At the r2SCAN+rVV10 with HSE06 band edges level, the orthorhombic germanium selenide (100)/orthorhombic barium germanate (001) heterointerface shows a hole barrier from GeSe into BaGeO3 of 3.28 eV and an electron barrier from BaGeO3 into GeSe of -0.89 eV.
At the r2SCAN+rVV10 with HSE06 band edges level, the cubic yttrium platinum antimonide (110)/rhombohedral Ca2PI(10-14) heterointerface shows a hole barrier from YPtSb into Ca2PI of 1.73 eV and an electron barrier from Ca2PI into YPtSb of 0.0439 eV.
According to r2SCAN+rVV10 with HSE06 band edges, the tetragonal CaGeN2(110)/titanium dioxide (100) (P4_2/mnm) heterointerface has a hole barrier from CaGeN2 into TiO2 of 1.96 eV and an electron barrier from TiO2 into CaGeN2 of 2.60 eV.
At the r2SCAN+rVV10 with HSE06 band edges level, the hexagonal lithium nitride (10-10)/cubic barium stannate (100) heterointerface shows a hole barrier from Li3N into BaSnO3 of 2.33 eV and an electron barrier from BaSnO3 into Li3N of 1.75 eV.
According to r2SCAN+rVV10 with HSE06 band edges, the cubic cuprous oxide (110)/cubic lithium orthoniobate (110) heterointerface has a hole barrier from Cu2O into Li3NbO4 of 3.34 eV and an electron barrier from Li3NbO4 into Cu2O of -0.192 eV.
According to r2SCAN+rVV10 with HSE06 band edges, the cubic zinc sulfide (110)/rhombohedral cesium dichloroiodide (01-12) heterointerface has a hole barrier from ZnS into CsICl2 of 0.729 eV and an electron barrier from CsICl2 into ZnS of 0.927 eV.
At the DFT-HSE06 level, the tetragonal silver aluminum sulfide (101)/tetragonal copper aluminum diselenide (101) heterointerface (remark: not checked against measurements) shows a hole barrier from AgAlS2 into CuAlSe2 of -1.06 eV and an electron barrier from CuAlSe2 into AgAlS2 of -0.18 eV.
At the r2SCAN+rVV10 with HSE06 band edges level, the orthorhombic lead bromide (001)/rhombohedral RbLaO2(10-14) heterointerface shows a hole barrier from PbBr2 into RbLaO2 of -0.55 eV.
According to r2SCAN+rVV10 with HSE06 band edges, the monoclinic InGa3N4(010) [wurtzite (11-20)]/orthorhombic strontium carbonate (001) heterointerface has a hole barrier from InGa3N4 into SrCO3 of 1.49 eV and an electron barrier from SrCO3 into InGa3N4 of -2.72 eV.
At the r2SCAN+rVV10 with HSE06 band edges level, the cubic cesium bromide (110)/tin selenide (100) (Pnma) heterointerface, lattice match 2 shows a hole barrier from CsBr into SnSe of -2.00 eV and an electron barrier from SnSe into CsBr of 2.58 eV.
At the r2SCAN+rVV10 with HSE06 band edges level, the tetragonal Si3Ge(112) [diamond structure (110)]/cubic aluminum phosphide (110) heterointerface shows a hole barrier from Si3Ge into AlP of 1.43 eV and an electron barrier from AlP into Si3Ge of -0.0110 eV.
At the r2SCAN+rVV10 with HSE06 band edges level, the orthorhombic YCuS2(100)/monoclinic zirconia(111) heterointerface shows a hole barrier from YCuS2 into ZrO2 of 2.45 eV and an electron barrier from ZrO2 into YCuS2 of -0.10 eV.
According to r2SCAN+rVV10 with HSE06 band edges, P42/mnm GeO2(110) on Pmc21 AlInN2(010) [wurtzite (10-10)] has a hole barrier from GeO2 into AlInN2 of -3.10 eV and an electron barrier from AlInN2 into GeO2 of -1.87 eV.
According to r2SCAN+rVV10 with HSE06 band edges, the cubic indium phosphide (110)/rhombohedral cesium germanium iodide (11-20) heterointerface has a hole barrier from InP into CsGeI3 of -1.77 eV and an electron barrier from CsGeI3 into InP of -1.46 eV.
According to r2SCAN+rVV10 with HSE06 band edges, the tetragonal silver gallium selenide (101)/tetragonal silver aluminum selenide (101) heterointerface (remark: not checked against measurements) has a hole barrier from AgGaSe2 into AgAlSe2 of 0.31 eV and an electron barrier from AgAlSe2 into AgGaSe2 of -0.61 eV.
According to r2SCAN+rVV10 with HSE06 band edges, the cubic zirconium oxysulfide (110)/hexagonal molybdenum disulfide (0001) heterointerface has a hole barrier from ZrOS into MoS2 of -1.26 eV and an electron barrier from MoS2 into ZrOS of 0.772 eV.
According to r2SCAN+rVV10 with HSE06 band edges, R-3 MgPdF6(01-12) on R-3 MgTiO3(01-12) has a hole barrier from MgPdF6 into MgTiO3 of -1.63 eV and an electron barrier from MgTiO3 into MgPdF6 of -2.66 eV.
At the r2SCAN+rVV10 with HSE06 band edges level, the monoclinic Ga4GeO8(001)/orthorhombic CaPtO3(011) heterointerface shows a hole barrier from Ga4GeO8 into CaPtO3 of -1.30 eV and an electron barrier from CaPtO3 into Ga4GeO8 of -0.16 eV.
At the r2SCAN+rVV10 with HSE06 band edges level, Fm-3m CsH(110) on P42/nmc ZrO2(100) shows a hole barrier from CsH into ZrO2 of 0.68 eV and an electron barrier from ZrO2 into CsH of -1.79 eV.
According to r2SCAN+rVV10 with HSE06 band edges, P63mc GaN(11-20) on Pbcn MgNb2O6(100) has a hole barrier from GaN into MgNb2O6 of 1.99 eV and an electron barrier from MgNb2O6 into GaN of 0.00827 eV.
At the r2SCAN+rVV10 with HSE06 band edges level, the tetragonal magnesium silicon arsenide (001)/tetragonal AlInAs2(001) [zincblende (100)] heterointerface, lattice match 2 (remark: not checked against measurements) shows a hole barrier from MgSiAs2 into AlInAs2 of -0.17 eV and an electron barrier from AlInAs2 into MgSiAs2 of 0.18 eV.
According to r2SCAN+rVV10 with HSE06 band edges, the tetragonal AlGaAs2(112) [zincblende (110)]/orthorhombic AlGaN2(100) [wurtzite (11-20)] heterointerface has a hole barrier from AlGaAs2 into AlGaN2 of 1.77 eV and an electron barrier from AlGaN2 into AlGaAs2 of -0.868 eV.
According to r2SCAN+rVV10 with HSE06 band edges, the hafnium oxide (010) (Pbca)/hexagonal YCuO2(10-10) heterointerface has a hole barrier from HfO2 into YCuO2 of -1.81 eV and an electron barrier from YCuO2 into HfO2 of 0.27 eV.
At the r2SCAN+rVV10 with HSE06 band edges level, Cm AlGa3N4(010) [wurtzite (11-20)] on F-43m ZnS(100) shows a hole barrier from AlGa3N4 into ZnS of 0.132 eV and an electron barrier from ZnS into AlGa3N4 of 0.461 eV.
According to r2SCAN+rVV10 with HSE06 band edges, Fm-3m MgS(100) on I41/a BaWO4(001) has a hole barrier from MgS into BaWO4 of 2.86 eV and an electron barrier from BaWO4 into MgS of 0.48 eV.
At the r2SCAN+rVV10 with HSE06 band edges level, the rhombohedral gallium oxide (0001)/tetragonal selenium dioxide (100) heterointerface shows a hole barrier from Ga2O3 into SeO2 of 2.82 eV and an electron barrier from SeO2 into Ga2O3 of 2.43 eV.
According to r2SCAN+rVV10 with HSE06 band edges, the cubic yttrium platinum antimonide (110)/monoclinic indium disilicate (010) heterointerface has a hole barrier from YPtSb into In2Si2O7 of 3.85 eV and an electron barrier from In2Si2O7 into YPtSb of -0.28 eV.
At the r2SCAN+rVV10 with HSE06 band edges level, the tetragonal zirconia(100)/cubic indium phosphide (110) heterointerface shows a hole barrier from ZrO2 into InP of -3.36 eV and an electron barrier from InP into ZrO2 of 0.949 eV.
According to r2SCAN+rVV10 with HSE06 band edges, the hexagonal praseodymium bromide (11-20)/tetragonal InGaSb2(001) [zincblende (100)] heterointerface (remark: 4f levels left out) has a hole barrier from PrBr3 into InGaSb2 of -3.48 eV and an electron barrier from InGaSb2 into PrBr3 of 0.71 eV.
According to r2SCAN+rVV10 with HSE06 band edges, the cubic barium fluoride (111)/cubic silicon(110) heterointerface, lattice match 2 has a hole barrier from BaF2 into Si of -5.84 eV and an electron barrier from Si into BaF2 of 1.88 eV.
According to r2SCAN+rVV10 with dielectric-dependent hybrid r2SCAN band edges, P-4m2 InGaAs2(112) [zincblende (110)] on F-43m InAs(110), fit 2 (remark: not checked against measurements) has a hole barrier from InGaAs2 into InAs of 0.03 eV and an electron barrier from InAs into InGaAs2 of 0.34 eV.
At the r2SCAN+rVV10 with HSE06 band edges level, the cubic sodium chloride (110)/monoclinic gallium oxide (100) heterointerface shows a hole barrier from NaCl into Ga2O3 of -0.340 eV and an electron barrier from Ga2O3 into NaCl of 2.18 eV.